Simulation summary

* tetragonal CdPt2Cr (P4/mmm): r²SCAN unit cell volume (Z = 1) 62.72 Å³, volume per atom 15.68 Å³
* cubic Al12Re (Im-3): r²SCAN unit cell volume (26 atoms) 417.8 Å³
* monoclinic Fe2P2O7 (C2/m): PBEsol unit cell volume 239.6 Å³, number of formula units Z 2, volume per atom 10.89 Å³
* rhombohedral Be2B2C (R-3m): r²SCAN unit cell volume (hexagonal axes) 99.00 Å³, number of formula units Z 3
* trigonal RuTiBr6 (P-31m): LDA unit cell volume 200.4 Å³, number of atoms in the cell 8
* orthorhombic TiSnSr2O6 (Pmm2): SevenNet-l3i5 (machine-learned potential) unit cell volume 131.6 Å³, number of atoms in the cell 10
* orthorhombic AuCo2Zr2 (Immm): r²SCAN (remark: doubtful: the cells may be in different spin or electronic states, so their differences needn't come from the stated change) unit cell volume 164.8 Å³, number of atoms in the cell 10
* monoclinic SmLa2Na3S6 (C2/m): r2SCAN+rVV10 unit cell volume 588.5 Å³, number of formula units Z 2
* Sr2SeS (P4/mmm): r²SCAN unit cell volume 117.2 Å³, number of formula units Z 1
* RbCuVN2 (P-4m2): PBEsol unit cell volume (5 atoms) 79.12 Å³
* trigonal Au2CaSe2 (P-3m1): r2SCAN+SOC unit cell volume (5 atoms) 122.2 Å³, volume per atom 24.45 Å³
* triclinic Ga4In2P3As3 (P1): PBEsol unit cell volume (12 atoms) 276.6 Å³, volume per atom 23.05 Å³
* orthorhombic SnAl2Sr3Ge (Imm2): PET-OMat-S (machine-learned potential) unit cell volume 426.2 Å³, number of atoms in the cell 14
* monoclinic In4BrSe2S (Cm): MACE-MPA-0 (machine-learned potential) unit cell volume 492.4 Å³, number of atoms in the cell 16
* TiAl (R-3m): EAM (force field) unit cell volume (hexagonal axes) 105.3 Å³, number of atoms in the cell 6
* monoclinic EuKPSe4 (P2_1/m): PBE unit cell volume (14 atoms) 428.3 Å³